Computed values

Al2SiS (space group I-42d) by r2SCAN + spin-orbit coupling -> undoped Seebeck coefficient with scattering by density of states (900 K) -770 μV/K
CuAl2AsSe2 (space group I-4m2) by r2SCAN + spin-orbit coupling (remark: The undoped crystal's own electrons and holes change the coefficient by 10 μV/K or more up to 10¹⁸ per cm³ at 900 K, and the second set's often at heavier doping and lower temperature too. Those values hang on the gap, and on giving electrons and holes the same relaxation time. r2SCAN usually makes a gap too narrow. HSE06 gives these bands a gap of 1.77 eV) -> undoped Seebeck coefficient with scattering by density of states (600 K) -924 μV/K, undoped Seebeck coefficient with scattering by density of states (900 K) -607 μV/K
Ba2GaSnP (space group P2_1/m) by r2SCAN + spin-orbit coupling (remark: The undoped crystal's own electrons and holes change the coefficient by 10 μV/K or more up to 10¹⁹ per cm³ at 300 K, up to 10²⁰ at 600 K and up to 10²⁰ at 900 K, and the second set's often at heavier doping and lower temperature too. Those values hang on the gap, and on giving electrons and holes the same relaxation time. r2SCAN usually makes a gap too narrow. HSE06 gives these bands a gap of 0.25 eV) -> undoped Seebeck coefficient with scattering by density of states (300 K) 133 μV/K, undoped Seebeck coefficient with scattering by density of states (600 K) 100 μV/K, undoped Seebeck coefficient with scattering by density of states (900 K) 82 μV/K
Ba3Te2Se (space group P-3m1) by r2SCAN + spin-orbit coupling -> undoped Seebeck coefficient with scattering by density of states (900 K) -484 μV/K
K2PdS2 (space group Immm) by r2SCAN + spin-orbit coupling (remark: The undoped crystal's own electrons and holes change the coefficient by 10 μV/K or more up to 10¹⁸ per cm³ at 900 K, and the second set's often at heavier doping and lower temperature too. Those values hang on the gap, and on giving electrons and holes the same relaxation time. r2SCAN usually makes a gap too narrow. HSE06 gives these bands a gap of 2.24 eV) -> undoped Seebeck coefficient with scattering by density of states (900 K) -630 μV/K
antiperovskite Sc3InC by r2SCAN + spin-orbit coupling (remark: The undoped crystal's own electrons and holes change the coefficient by 10 μV/K or more up to 10²⁰ per cm³ at 300 K, up to 10²⁰ at 600 K and up to 10²¹ at 900 K, and the second set's often at heavier doping and lower temperature too. Those values, of which some even have their sign reversed, hang on the overlap, and on giving electrons and holes the same relaxation time. r2SCAN can close a real gap. HSE06 gives these bands no gap) -> undoped Seebeck coefficient with scattering by density of states (300 K) 22 μV/K, undoped Seebeck coefficient with scattering by density of states (600 K) 16 μV/K, undoped Seebeck coefficient with scattering by density of states (900 K) 7 μV/K
AuIn5S8 (space group F-43m) by r2SCAN + spin-orbit coupling (remark: The undoped crystal's own electrons and holes change the coefficient by 10 μV/K or more up to 10²⁰ per cm³ at 300 K, up to 10²⁰ at 600 K and up to 10²¹ at 900 K, and the second set's often at heavier doping and lower temperature too. Those values, of which some even have their sign reversed, hang on the gap, and on giving electrons and holes the same relaxation time. r2SCAN usually makes a gap too narrow. HSE06 gives these bands a gap of 0.56 eV) -> undoped Seebeck coefficient with scattering by density of states (300 K) -93 μV/K, undoped Seebeck coefficient with scattering by density of states (600 K) -64 μV/K, undoped Seebeck coefficient with scattering by density of states (900 K) -55 μV/K
AgCuAl2Te4 (space group I-42m) by r2SCAN + spin-orbit coupling (remark: The undoped crystal's own electrons and holes change the coefficient by 10 μV/K or more up to 10¹⁸ per cm³ at 900 K, and the second set's often at heavier doping and lower temperature too. Those values hang on the gap, and on giving electrons and holes the same relaxation time. r2SCAN usually makes a gap too narrow. HSE06 gives these bands a gap of 1.30 eV) -> undoped Seebeck coefficient with scattering by density of states (600 K) -642 μV/K, undoped Seebeck coefficient with scattering by density of states (900 K) -437 μV/K
La3BiO3 (space group C2/m) by r2SCAN + spin-orbit coupling (remark: The undoped crystal's own electrons and holes change the coefficient by 10 μV/K or more up to 10¹⁸ per cm³ at 600 K and up to 10¹⁹ at 900 K, and the second set's often at heavier doping and lower temperature too. Those values hang on the gap, and on giving electrons and holes the same relaxation time. r2SCAN usually makes a gap too narrow. HSE06 gives these bands a gap of 0.89 eV) -> undoped Seebeck coefficient with scattering by density of states (600 K) 583 μV/K, undoped Seebeck coefficient with scattering by density of states (900 K) 436 μV/K
zirconium thallium carbide MAX phase by r2SCAN + spin-orbit coupling (remark: The undoped crystal's own electrons and holes change the coefficient by 10 μV/K or more up to 10²¹ per cm³ at 300 K, up to 10²¹ at 600 K and up to 10²¹ at 900 K, and the second set's often at heavier doping and lower temperature too. Those values hang on the overlap, and on giving electrons and holes the same relaxation time. r2SCAN can close a real gap. HSE06 gives these bands no gap) -> undoped Seebeck coefficient with scattering by density of states (300 K) -16 μV/K, undoped Seebeck coefficient with scattering by density of states (600 K) -15 μV/K, undoped Seebeck coefficient with scattering by density of states (900 K) -13 μV/K
α-NaFeO2-type SrHfN2 (space group R-3m) by HSE06 + spin-orbit coupling -> undoped Seebeck coefficient with scattering by density of states (600 K) -154 μV/K, undoped Seebeck coefficient with scattering by density of states (900 K) -257 μV/K
HoBi (space group Fm-3m) by r2SCAN + spin-orbit coupling (remark: The undoped crystal's own electrons and holes change the coefficient by 10 μV/K or more up to 10²¹ per cm³ at 300 K, up to 10²¹ at 600 K and up to 10²¹ at 900 K, and the second set's often at heavier doping and lower temperature too. Those values, of which some even have their sign reversed, hang on the overlap, and on giving electrons and holes the same relaxation time. r2SCAN can close a real gap. In the DFT code and without spin-orbit coupling, HSE06 gives these bands no gap) -> undoped Seebeck coefficient with scattering by density of states (300 K) 1 μV/K, undoped Seebeck coefficient with scattering by density of states (600 K) 1 μV/K, undoped Seebeck coefficient with scattering by density of states (900 K) 2 μV/K
magnesium tin nitride (MgSnN2) (space group I-42d) by r2SCAN + spin-orbit coupling -> undoped Seebeck coefficient with scattering by density of states (900 K) -773 μV/K
LiYGa4 (space group P-6m2) by HSE06 + spin-orbit coupling -> undoped Seebeck coefficient with scattering by density of states (300 K) -2 μV/K, undoped Seebeck coefficient with scattering by density of states (600 K) 7 μV/K, undoped Seebeck coefficient with scattering by density of states (900 K) 20 μV/K
In4SeS3 (space group Pmn21) by r2SCAN + spin-orbit coupling (remark: The undoped crystal's own electrons and holes change the coefficient by 10 μV/K or more up to 10¹⁸ per cm³ at 900 K, and the second set's often at heavier doping and lower temperature too. Those values hang on the gap, and on giving electrons and holes the same relaxation time. r2SCAN usually makes a gap too narrow. HSE06 gives these bands a gap of 1.48 eV) -> undoped Seebeck coefficient with scattering by density of states (600 K) -928 μV/K, undoped Seebeck coefficient with scattering by density of states (900 K) -633 μV/K
As2Te2Se (space group R-3m) by HSE06 + spin-orbit coupling -> undoped Seebeck coefficient with scattering by density of states (600 K) -478 μV/K, undoped Seebeck coefficient with scattering by density of states (900 K) -311 μV/K